First-principles data

Formula; Functional; Remark; Electronic dielectric constant; Static dielectric constant
amorphous silicon zirconium oxide (Zr/(Si+Zr) = 0.2); r2SCAN+rVV10; "a learned potential made the glass; the cells have voids"; 2.49; 5.45